Crystal & Space group & Theory & Result \\
\hline
URaKO$_{4}$ & #107 & r²SCAN+U & unit cell volume 264.0 Å³; number of formula units Z 2; volume per atom 18.86 Å³ \\
ZnLaGe & #74 & r²SCAN & unit cell volume 280.2 Å³; number of atoms in the cell 12 \\
MoKCs$_{2}$BrF$_{5}$ & #107 & HSE & unit cell volume 489.0 Å³; number of atoms in the cell 20; volume per atom 24.45 Å³ \\
Fe3CoB2 & Fmm2 & DFT-LDA & unit cell volume (24 atoms) 198.1 Å³ \\
NiCu4 & I4/m & r²SCAN & unit cell volume 111.8 Å³; number of formula units Z 2 \\
HfTiAg & I4mm & r²SCAN & unit cell volume (Z = 2) 112.3 Å³ \\
SnCuSc & #216 & r²SCAN & unit cell volume 238.7 Å³; number of atoms in the cell 12 \\
WC-type niobium(III) nitride & - & LAK & unit cell volume 22.84 Å³; number of formula units Z 1; volume per atom 11.42 Å³ \\
Sn$_{2}$Li$_{2}$Se$_{3}$ & #12 & DFT-LDA & unit cell volume (14 atoms) 313.3 Å³; volume per atom 22.38 Å³ \\
PdNi & P-6m2 & PET-OMat-S (machine-learned potential) & unit cell volume (2 atoms) 26.62 Å³ \\
LiMnO2 & Pmmn & GGA-PBEsol & unit cell volume 71.77 Å³; number of formula units Z 2 \\
Cu$_{3}$Ru$_{2}$ & #139 & r²SCAN & unit cell volume 124.5 Å³; number of formula units Z 2; volume per atom 12.45 Å³ \\
In$_{3}$NAs$_{2}$ & #156 & GGA-PBEsol & unit cell volume (12 atoms) 282.4 Å³; volume per atom 23.54 Å³ \\
PdTaGe & #186 & MS2 & unit cell volume (Z = 2) 93.59 Å³ \\
Sb$_{4}$Se$_{3}$Te$_{3}$ & #6 & PBE+D3(BJ) & unit cell volume 584.3 Å³; number of formula units Z 2 \\
GaInCuLiO$_{4}$ & #156 & GGA-PBE & unit cell volume (Z = 1) 101.3 Å³ \\
W$_{6}$Hf$_{7}$O$_{30}$ & #143 & GGA-PBEsol & unit cell volume (43 atoms) 590.3 Å³; volume per atom 13.73 Å³ \\
MoWS$_{3}$Se & #156 & r²SCAN+D3(BJ)-ATM & unit cell volume 112.7 Å³; number of atoms in the cell 6 \\
tellurium(II) chloride & #136 & DFT-LDA & unit cell volume (6 atoms) 207.8 Å³ \\
molybdenum & #70 & OFR2 & unit cell volume 125.8 Å³; number of atoms in the cell 8; volume per atom 15.73 Å³ \\
LiAlSi2O6 & C2/c & PBE0 & unit cell volume (Z = 4) 390.0 Å³ \\
PbSr$_{3}$O$_{5}$ & #215 & MACE-MPA-0 (machine-learned potential) & unit cell volume (Z = 1) 172.5 Å³ \\
Zn$_{2}$Cd$_{3}$S$_{4}$Se & #44 & PET-MAD-S 1.6 (machine-learned potential) & unit cell volume 384.2 Å³; number of atoms in the cell 20; volume per atom 19.21 Å³ \\
CaPbSO6 & P312 & GGA-PBEsol & unit cell volume 111.3 Å³; number of atoms in the cell 9 \\
AgCu$_{9}$ & #47 & r²SCAN & unit cell volume 120.7 Å³; number of atoms in the cell 10 \\
K$_{2}$Rb$_{3}$AtO$_{6}$ & #12 & r²SCAN & unit cell volume 460.3 Å³; number of formula units Z 2; volume per atom 19.18 Å³ \\
Hf$_{2}$KSbSe$_{6}$ & #162 & r²SCAN & unit cell volume 316.9 Å³; number of formula units Z 1; volume per atom 31.69 Å³ \\
Pt$_{2}$Zr$_{2}$S$_{6}$TeSe & #1 & rVV10 & unit cell volume (12 atoms) 268.6 Å³ \\
Bi$_{2}$NiPd & #164 & GGA-PBEsol & unit cell volume 82.07 Å³; number of formula units Z 1 \\
YNbSi & P4/nmm & r²SCAN+rVV10 & unit cell volume 124.2 Å³; number of formula units Z 2 \\
MoLa$_{6}$Se$_{12}$ & #148 & r²SCAN & unit cell volume (hexagonal axes) 1707 Å³; number of atoms in the cell 57 \\
AgPdSrBa & #5 & r²SCAN+D3(BJ) & unit cell volume 243.5 Å³; number of atoms in the cell 8 \\